When cubic zirconium vanadate (space group Pa-3) (gap: HSE06, wavelength: 248, thickness: 500) is calculated with r2SCAN+U with independent particles and HSE06's gap, at long wavelengths, the long-wave refractive index by independent particles is 1.95 and the long-wave birefringence by independent particles is 0.000.